| Formula | Space group | Functional | Result |
|---|---|---|---|
| Co2GaAl | Fm-3m | r²SCAN | elastic constant C11 294 GPa; elastic constant C12 120 GPa; elastic constant C44 144 GPa |
| K2Cu(SeO4)2·6H2O | P21/c | r²SCAN | elastic constant C46 -0.3 GPa |
| orthorhombic Ca4GaSn3 | No. 25 | r²SCAN | elastic constant C11 88.9 GPa; elastic constant C12 20.3 GPa; elastic constant C13 24.1 GPa; elastic constant C22 77.3 GPa; elastic constant C23 20.1 GPa; elastic constant C33 84.9 GPa |
| VCr2Mn | F-43m | r²SCAN | elastic constant C11 270 GPa; elastic constant C12 16.2 GPa; elastic constant C44 93.1 GPa |
| monoclinic PdGeO4 | No. 12 | r2SCAN+rVV10 | elastic constant C46 -19.7 GPa |
| α-ZnP2O6 | C2/c | r²SCAN | elastic constant C44 54.9 GPa; elastic constant C55 48.8 GPa; elastic constant C66 34.1 GPa; elastic constant C15 12.9 GPa; elastic constant C25 1.0 GPa; elastic constant C35 -30.7 GPa |
| orthorhombic Mg2NiPdAs2 | No. 72 | r²SCAN | elastic constant C44 41.6 GPa; elastic constant C55 45.3 GPa; elastic constant C66 42.1 GPa |
| tetragonal CaPdSi3 | No. 107 | r²SCAN | elastic constant C11 129 GPa; elastic constant C12 75.9 GPa; elastic constant C13 82.7 GPa; elastic constant C33 161 GPa; elastic constant C44 52.5 GPa; elastic constant C66 37.4 GPa |
| monoclinic Ca3Ag4Ga2 | No. 12 | r²SCAN | elastic constant C11 83.8 GPa; elastic constant C12 39.6 GPa; elastic constant C13 37.5 GPa; elastic constant C22 112 GPa; elastic constant C23 37.0 GPa; elastic constant C33 78.4 GPa |
| MnPd5Ge | P4/mmm | r²SCAN | elastic constant C11 214 GPa; elastic constant C12 126 GPa; elastic constant C13 132 GPa; elastic constant C33 210 GPa; elastic constant C44 70.4 GPa; elastic constant C66 77.3 GPa |
| triclinic Sr5Se7 | No. 2 | r2SCAN+rVV10 | elastic constant C24 4.0 GPa; elastic constant C25 3.1 GPa; elastic constant C26 -3.5 GPa; elastic constant C34 -5.0 GPa; elastic constant C35 5.7 GPa; elastic constant C36 -6.1 GPa |
| B2 LuAu | Pm-3m | r²SCAN | elastic constant C11 152 GPa; elastic constant C12 84.7 GPa; elastic constant C44 46.8 GPa |